Ca2Al(OH)6Br·2H2O [P-1] / r2SCAN+rVV10 / distance to the convex hull: 0.0 meV atom⁻¹ / E_coh: 4.32 eV/atom / crystallographic density D_x: 2.39 g/cc [observed: Ca2Al(OH)6Br(H2O)2 (bromoaluminate AFm, R-3): density = 2.303 g/cm³ (X-ray diffraction)]
PbHClF2 [P21/m] / r2SCAN / distance to the convex hull: 0.0 meV atom⁻¹ / E_coh: 3.52 eV/atom / crystallographic density D_x: 6.03 g/cc / ΔE_f with SOC: -1.806 eV/atom